Simulation summary

## Rb2PdF5 [P4/mmm]
r²SCAN shifted to the HSE06 gap results
refractive index at long wavelengths: 1.79
electronic permittivity: 3.21
refractive index at 589 nm: 2.02
birefringence at long wavelengths: 0.671
birefringence at 589 nm: 1.154
onset of direct absorption at 1 per μm: 2.99 eV